Computed values

Crystal  Space group  System  Method  Remark  Result
AlSCl  P3m1  +1% uniaxial strain along [1-100]  DFT-LDA  -  volume 22.0 Å3/atom
MoMnFeGa  F-43m  -  r²SCAN  -  electronic DOS in a window of about ±0.2 eV centered on the Fermi energy 0.186 states/eV per atom; Fermi velocity averaged over the Fermi surface 2.982 10⁵ m/s; modulus of rigidity (Hill average) 129.2 GPa; aggregate Young's modulus Y (VRH) 331.4 GPa; elastic tensor component C11 406.4 GPa; elastic tensor component C12 178.2 GPa
Ag2Ga2Te3S  C2  -  r2SCAN+rVV10 and r2SCAN  -  Raman shift Δν̃ of the most intense peak 175 cm⁻¹; area fraction of the most intense Raman line in per cent 31; absolute Raman efficiency of the dominant peak 5100 ×10⁻⁹ per cm per sr; total Raman scattering efficiency 16000 ×10⁻⁹ per cm per sr; average high-frequency dielectric constant ε_∞ 8.99
CsKMoOF5  Imm2  biaxially strained by +2% in the (010) plane, cell otherwise fixed  HSE  -  mean distance to the closest neighbouring atom 2.131 Å; minimum first-shell distance around Cs 3.155 Å; largest Cs–ligand distance in the first coordination shell 3.442 Å
C4H8N2O  P21/c  -  r2SCAN+rVV10  -  conduction-band density-of-states effective mass 3.8 m₀; effective conduction band density of states (300 K) 1.9e+20 cm^-3; gap to the next-higher conduction band 0.00 eV; valence-band hole effective mass 5.1 m₀; hole DOS effective mass 5.0 m₀; effective valence band density of states (300 K) 2.8e+20 cm^-3
Rb2AgAs3Se6  P21/c  V_As center, crystallographic site 4e, x/a = 0.39, y/b = 0.16, z/c = 0.51  r2SCAN+rVV10 with HSE06 band edges  further charges may be stable  zero-phonon line (ZPL) for electron capture at q = +1 1.18 eV; Franck–Condon shift for electron capture at charge +1 0.80 eV; avg. phonon energy (e⁻ capture at q = +1) 8 meV; lower bound on the electron–phonon coupling strength (Huang–Rhys S) for electron capture at defect charge +1 101.2; classical barrier for nonradiative electron capture in the +1 charge state 0.05 eV
BaAu4In  C2/m  -  r²SCAN  -  unscreened Drude plasma frequency ħω_p 3.79 eV; minimum principal-axis bare plasma energy ħω_p,min 3.28 eV; plasmonic quality factor −ε_1/ε_2 at 633 nm 0.77; solar absorptivity of the opaque material 34 %; daylight transmittance of a 10 nm film 32 %; spectral width of the indefinite-permittivity range 0.00 eV
CaZr2Ir2  I4/mmm  (1 0 3) surface plane  r²SCAN  -  work function Φ 3.12 eV